{"compound": "Ti3RhC", "space_group": "Imma", "method": "r²SCAN", "Ti 3d contribution to N(E_F) in states per eV per Ti atom": 0.80, "Rh 4d contribution to N(E_F) in states per eV per Rh atom": 0.31, "C 2p contribution to N(E_F) in states per eV per C atom": 0.063}
{"compound": "MoTa3W2", "space_group": "P4/mmm, No. 123", "method": "r²SCAN", "Ta 5d contribution to N(E_F) in states per eV per Ta atom": 0.47, "W 5d contribution to N(E_F) in states per eV per W atom": 0.76, "Mo 4d contribution to N(E_F) in states per eV per Mo atom": 0.70}